compound  space group  system  functional  result
CsTl$_{2}$Sc$_{3}$F$_{12}$  R$\bar{3}$m  -  r2SCAN  electron band mass 10.00 mₑ
rhombohedral Tl$_{2}$O(0001)/paraelectric BaAl$_{2}$O$_{4}$(0001) heterojunction, fit 2  -  -  r2SCAN+rVV10 with HSE06 band edges  ΔE$_{v}$ (Tl$_{2}$O relative to BaAl$_{2}$O$_{4}$) 1.69 eV; ΔE$_{c}$ (Tl$_{2}$O relative to BaAl$_{2}$O$_{4}$) -2.99 eV
C$_{30}$H$_{30}$Er$_{2}$N$_{2}$O$_{16}$  P$\bar{1}$  -  r2SCAN+rVV10  ratio of bulk to shear moduli (K/G) 2.34; speed of longitudinal sound waves 4.13 km s⁻¹; transverse sound velocity 2.15 km s⁻¹; v$_{m}$ 2.41 km s⁻¹; Debye temperature (Θ$_{D}$) 337 K; minimum lattice contribution to the thermal conductivity 1.0 W/(m K)
LiCa2SiN3  P21/c  -  r2SCAN  average on-site IFC (Li) 75 N/m; average on-site IFC (Ca) 133 N/m; average on-site IFC (Si) 517 N/m; average on-site IFC (N) 246 N/m
K3ScCl6  R-3  +2.4% uniaxial strain along [0001]  r2SCAN  min. optical phonon freq. at Γ (imag. as negative) 54.84 cm⁻¹
ScAlGe$_{3}$O$_{9}$  P$\bar{1}$  -  r2SCAN  net magnetization 0.00 μ_B/atom
Si$_{2}$CGe  Cm  -  r2SCAN  cell length a 12.96 Å; length of lattice vector b 3.453 Å; c-axis length 8.449 Å; calculated density 3.861 g/cm^3; average nearest-neighbor distance ⟨d$_{NN}$⟩ 2.061 Å; angle between the a and c axes of the conventional cell 106.1 deg
HfNb$_{3}$C$_{4}$  Cmmm  point defect Ta$_{Nb}$ (site 1 of 2), 1 out of 12  r2SCAN+D3(BJ)  density of states within about 0.4 eV of the Fermi energy 0.313 states/eV per atom
MgCdSn$_{2}$As$_{4}$  I$\bar{4}$  point defect Co$_{Sn}$, Wyckoff 2d, x = 0, y = 0.5, z = 0.75  r2SCAN+rVV10 with HSE06 band edges  300 K emission peak width (FWHM) for capture of a CBM electron by the 0 charge state 0.20 eV
Sn2Pb2SSeTe2  #160  2:2 superlattice  PET-MAD-S 1.6 (machine-learned potential)  volume per atom 30.5 Å³ per atom
HgAs$_{2}$  Fmmm  -  r2SCAN  min. optical phonon freq. at Γ (imag. as negative) -123.5 cm⁻¹
CaGe$_{3}$Br$_{8}$  R$\bar{3}$m  -  r2SCAN+rVV10  effective mass of electrons in the (001) plane 0.35 mₑ; electron effective mass along [001] 2.5 mₑ